Bi$_2$In$_2$NiAg (F222) by rev-vdW-DF2 -> cell volume V 547.4 Å³, number of atoms in the cell 24